Computed values

formula, symmetry, theory, G [GPa], E [GPa]
LiNbO3-type magnesium titanium trioxide, R3c, r2SCAN+U, 93, 238